Task: estimate the r2SCAN+rVV10 result for Sr2PbBiP (space group P2_1/m).
Answer: m_e* (DOS) 0.38 m_e, electron effective density of states (Nc) at 300 K 6e+18 cm⁻³, energy separation between the two lowest conduction bands 0.66 eV, hole effective mass m_p* 0.31 m_e, hole DOS effective mass 0.68 m_e and valence-band effective DOS at 300 K 1.4e+19 cm⁻³